Calculated properties

compound & symmetry & case & functional & remark & result & experimental value \\
\hline
scheelite SrWO4 & I41/a & - & SOGGA & - & mean electronic relative permittivity 3.574; long-wavelength refractive index (mean over directions) 1.891; birefringence (extraordinary less ordinary index) 0.013 & refractive index = 1.8853 (scheelite, single crystal, at 589.3 nm, along c, minimum deviation prism) \\
GeS$_{2}$ (germanium disulfide) & I-42d & - & r²SCAN & - & mean electronic relative permittivity 5.313; long-wavelength refractive index (mean over directions) 2.305; birefringence (extraordinary less ordinary index) 0.044 & GeS2 (amorphous): refractive index = 2.1635 (at 532 nm) \\
ordered Mg$_{0.5}$Cd$_{0.25}$Zn$_{0.25}$O & P-4m2 & - & r2SCAN+D3(BJ)-ATM & - & mean electronic relative permittivity 3.693; long-wavelength refractive index (mean over directions) 1.922 & - \\
BeZnSe2 & Pna21 & - & r2SCAN+D3(BJ) & - & mean electronic relative permittivity 5.961; long-wavelength refractive index (mean over directions) 2.442 & - \\
β-tellurium trioxide & - & (10-10)-plane biaxial strain: +1.6% & GGA-PBEsol & doubtful & mean electronic relative permittivity 5.500; long-wavelength refractive index (mean over directions) 2.345 & - \\
AgInTe$_{2}$ (silver indium telluride) & I-42m & - & GGA-PBEsol & doubtful & mean electronic relative permittivity 9.716; long-wavelength refractive index (mean over directions) 3.117 & AgInTe2 (I-42d): electronic permittivity = 6.48 (300 K, E perpendicular to [111]); AgInTe2 (chalcopyrite, I-42d): refractive index = 3.4 \\
Zn$_{2}$HgP$_{6}$F$_{6}$ & C2/m & - & r²SCAN & doubtful & mean electronic relative permittivity 6.672; long-wavelength refractive index (mean over directions) 2.583 & - \\
Sr$_{4}$Sb$_{2}$O & I4mm & (001)-plane biaxial strain: +2.4%, cell clamped out of plane & GGA-PBEsol & doubtful & mean electronic relative permittivity 8.575; long-wavelength refractive index (mean over directions) 2.928 & - \\